compound	symmetry	functional	result
spinel Sn3N4	-	r2SCAN meta-GGA	distance between the nearest tin and nitrogen atoms 2.10 angstrom
(O2)PtF6	R-3, rhombohedral	r2SCAN+rVV10	shortest O–O bond length 1.15 angstrom; distance between the nearest platinum and fluorine atoms 1.86 angstrom
La2IrGe3	P6/mmm, hexagonal	r2SCAN meta-GGA	distance between the nearest iridium and germanium atoms 2.44 angstrom; distance between the nearest lanthanum and germanium atoms 3.28 angstrom
Sr4AlSn3	Pmm2, orthorhombic	r2SCAN meta-GGA	distance between the nearest aluminum and tin atoms 2.83 angstrom; shortest Sn–Sn bond length 2.94 angstrom; distance between the nearest strontium and tin atoms 3.47 angstrom
PdAu3	I4/mmm	r2SCAN meta-GGA	shortest Au–Au bond length 2.86 angstrom; distance between the nearest palladium and gold atoms 2.86 angstrom
C18H11BrCl2N2O	P-1, triclinic	r2SCAN+rVV10	distance between the nearest carbon and bromine atoms 1.91 angstrom
Mg5SnBr12	C2/m, monoclinic	r2SCAN+rVV10	distance between the nearest magnesium and bromine atoms 2.67 angstrom; distance between the nearest tin and bromine atoms 2.94 angstrom
Sr2Ag4Al3	Fmmm, orthorhombic	r2SCAN meta-GGA	shortest Al–Al bond length 2.76 angstrom; distance between the nearest silver and aluminum atoms 2.78 angstrom; distance between the nearest strontium and silver atoms 3.20 angstrom
VMnPd6	P4/mmm, tetragonal	r2SCAN meta-GGA	shortest Pd–Pd bond length 2.72 angstrom; distance between the nearest vanadium and palladium atoms 2.72 angstrom; distance between the nearest manganese and palladium atoms 2.75 angstrom
TlU(AsO4)2	P-3m1, trigonal	r2SCAN+U	distance between the nearest arsenic and oxygen atoms 1.63 angstrom; distance between the nearest uranium and oxygen atoms 2.13 angstrom; distance between the nearest thallium and oxygen atoms 3.17 angstrom
ZrTi2Co2	I4/mmm, tetragonal	r2SCAN meta-GGA	shortest Co–Co bond length 2.16 angstrom; distance between the nearest titanium and cobalt atoms 2.41 angstrom; distance between the nearest zirconium and cobalt atoms 3.07 angstrom
Mg4Sc3S8	C2/m	r2SCAN meta-GGA	distance between the nearest magnesium and sulfur atoms 2.54 angstrom; distance between the nearest scandium and sulfur atoms 2.59 angstrom
VMnNi4	C2/m, monoclinic	r2SCAN meta-GGA	shortest Ni–Ni bond length 2.49 angstrom; distance between the nearest vanadium and manganese atoms 2.50 angstrom
Na3Sm2DySe6	C2/m, monoclinic	r2SCAN+rVV10	distance between the nearest dysprosium and selenium atoms 2.87 angstrom; distance between the nearest samarium and selenium atoms 2.91 angstrom; distance between the nearest sodium and selenium atoms 3.00 angstrom
Sr2TaMoO6	Fm-3m, cubic	r2SCAN+U	distance between the nearest tantalum and oxygen atoms 1.97 angstrom; distance between the nearest molybdenum and oxygen atoms 2.08 angstrom; distance between the nearest strontium and oxygen atoms 2.86 angstrom
Cs2LiPuAt6	Fm-3m, cubic	r2SCAN+rVV10	distance between the nearest lithium and astatine atoms 3.00 angstrom; distance between the nearest plutonium and astatine atoms 3.15 angstrom; distance between the nearest cesium and astatine atoms 4.35 angstrom
CrNb3Se6	P1, triclinic	r2SCAN meta-GGA	distance between the nearest niobium and selenium atoms 2.51 angstrom; distance between the nearest chromium and selenium atoms 2.53 angstrom
SrGaGeH	P3m1	r2SCAN meta-GGA	distance between the nearest gallium and hydrogen atoms 1.73 angstrom; distance between the nearest strontium and hydrogen atoms 2.48 angstrom; distance between the nearest gallium and germanium atoms 2.50 angstrom
Sr4Ta2O9	P63/m, hexagonal	r2SCAN meta-GGA	distance between the nearest tantalum and oxygen atoms 1.89 angstrom; distance between the nearest strontium and oxygen atoms 2.46 angstrom
Ru4Rh3Pt2	C2/m, monoclinic	r2SCAN meta-GGA	distance between the nearest ruthenium and rhodium atoms 2.64 angstrom; distance between the nearest ruthenium and platinum atoms 2.65 angstrom
NbZnAl	Imma	r2SCAN meta-GGA	shortest Zn–Zn bond length 2.49 angstrom; distance between the nearest zinc and aluminum atoms 2.52 angstrom; distance between the nearest niobium and aluminum atoms 2.94 angstrom
MgNi7Sb2	I4/mmm, tetragonal	r2SCAN meta-GGA	distance between the nearest magnesium and nickel atoms 2.54 angstrom; shortest Ni–Ni bond length 2.54 angstrom; distance between the nearest nickel and antimony atoms 2.54 angstrom
Sc2NiSi	P21/m, monoclinic	r2SCAN meta-GGA	distance between the nearest nickel and silicon atoms 2.43 angstrom; distance between the nearest scandium and nickel atoms 2.69 angstrom
Ca4GaSb	P4/mmm, tetragonal	r2SCAN meta-GGA	distance between the nearest calcium and gallium atoms 3.13 angstrom; distance between the nearest calcium and antimony atoms 3.27 angstrom
Co4RhPd	F-43m, cubic	r2SCAN meta-GGA	shortest Co–Co bond length 2.34 angstrom; distance between the nearest cobalt and palladium atoms 2.75 angstrom; distance between the nearest cobalt and rhodium atoms 2.75 angstrom
Sc3RhZn3Ge2	P-62m, hexagonal	r2SCAN meta-GGA	distance between the nearest rhodium and zinc atoms 2.57 angstrom; distance between the nearest zinc and germanium atoms 2.57 angstrom; distance between the nearest scandium and rhodium atoms 2.72 angstrom
LiAcP4O12	C2/c	r2SCAN meta-GGA	distance between the nearest phosphorus and oxygen atoms 1.48 angstrom; distance between the nearest lithium and oxygen atoms 1.94 angstrom; distance between the nearest actinium and oxygen atoms 2.51 angstrom
Rb2HgNiF6	Fm-3m, cubic	r2SCAN+U	distance between the nearest nickel and fluorine atoms 2.01 angstrom; distance between the nearest mercury and fluorine atoms 2.29 angstrom; distance between the nearest rubidium and fluorine atoms 3.04 angstrom
Co2PdTa4S12	C2/m, monoclinic	r2SCAN+rVV10	distance between the nearest cobalt and sulfur atoms 2.25 angstrom; distance between the nearest palladium and sulfur atoms 2.33 angstrom; distance between the nearest tantalum and sulfur atoms 2.39 angstrom
Nb4Pt	C2/m, monoclinic	r2SCAN meta-GGA	shortest Nb–Nb bond length 2.70 angstrom; shortest Pt–Pt bond length 2.78 angstrom
Ba2Ag7Ga2	C2/m, monoclinic	r2SCAN meta-GGA	distance between the nearest silver and gallium atoms 2.57 angstrom; distance between the nearest barium and silver atoms 3.51 angstrom
Li2PbNpS4	P2/m, monoclinic	r2SCAN meta-GGA	distance between the nearest neptunium and sulfur atoms 2.65 angstrom; distance between the nearest lithium and sulfur atoms 2.68 angstrom; distance between the nearest lead and sulfur atoms 2.91 angstrom